Simulation summary

Task: estimate the DFT-r2SCAN result for tetragonal Br2H4NRb (I4_1/amd).
Answer: hull distance 24 meV/atom, cohesive energy (E_coh) 3.10 eV atom⁻¹ and theoretical density 2.69 g cm⁻³